Simulation summary

1. BeRuTi2 (P4/mmm): WC (remark: doubtful: it includes the strain energy of another functional's geometry) energy relative to the composition-weighted average of BeTi and RuTi in their Pm-3m forms 47.17 meV/atom